Computed values

orthorhombic V2Pt3 (Cmcm, No. 63) was studied in DFT-PBEsol, where its lowest zone-center optical phonon frequency (negative if imaginary) equals 88.04 1/cm. monoclinic KNp2S4 (P2/m, No. 10) was studied in r2SCAN+rVV10, where its average volume per atom equals 30.1 A^3/atom.